CrInCa3O6 (R-3c)
functional: r2SCAN meta-GGA
magnetic moment: 0.00 μB/formula unit

SnNi2U2 (P4/mbm)
functional: DFT-LDA
remark: other calculations of this phase find no net moment
net magnetic moment per formula unit: 1.49 μB

Sn6Cu7 (R32)
functional: r2SCAN meta-GGA
total spin moment per formula unit: 0.00 μB

V2MgSe4 (Fd-3m)
functional: LAK
remark: another spin order may be lower
magnetic moment per formula unit: 4.00 μB

SnCuU (P63/mmc)
functional: r2SCAN meta-GGA
remark: other calculations of this phase find no net moment
net moment per formula unit: 3.03 μB

Na6Ge2O7 (C2/c)
functional: r2SCAN meta-GGA
magnetic moment per formula unit: 0.00 μB

CdPdEu (Pnma)
functional: DFT (PBE)
net moment: 7.0 μB per formula unit

TiK2S3 (Cmcm)
functional: HSE06 hybrid DFT
net magnetic moment per formula unit: 0.00 μB